DFT results

According to DFT-r2SCAN, monoclinic BiTaO$_4$ [Cm] has an effective mass of electrons of 0.74 mₑ.
According to DFT-PBEsol, trigonal ordered Na$_{0.5}$Li$_{0.5}$ScS$_2$ [P3m1] (-3% biaxial strain in the (0001) plane) has an effective mass of electrons of 0.68 mₑ.
According to DFT-r2SCAN, rhombohedral ordered In$_{0.625}$Al$_{0.375}$Sb [R3m] has an effective mass of electrons of 0.04 mₑ.
According to DFT-r2SCAN, HgZn2S2Te [P3m1] (remark: doubtful: the gap is so narrow that the bands may be inverted) has an effective mass of electrons of 0.08 mₑ.
At the DFT-PBEsol level, trigonal LiInO$_2$ [P3m1] shows an effective mass of electrons of 0.33 mₑ.
According to DFT-r2SCAN, triclinic Lu$_5$GaS$_9$ [P-1] has an effective mass of electrons of 0.59 mₑ.
According to r2SCAN+rVV10, K2MgThTe4 [P2/m] has an effective mass of electrons of 0.76 mₑ.
At the DFT-r2SCAN level, rhombohedral CsRhS$_2$ [R-3m] shows an effective mass of electrons of 0.48 mₑ.